Computed values

intermetallic HfZr2Zn3 [P4/mmm]
functional: HSE06
unit cell volume (6 atoms): 109.9 Å³

thiogallate-type cadmium thioaluminate
functional: PBEsol
unit cell volume (14 atoms): 309.6 Å³

Cd5ZnO6 [C2/m]
functional: MACE-MPA-0 (machine-learned potential)
unit cell volume: 312.8 Å³
number of atoms in the cell: 24

intermetallic ScPtSn [P-62m]
functional: r2SCAN
unit cell volume: 176.0 Å³
number of formula units Z: 3
volume per atom: 19.55 Å³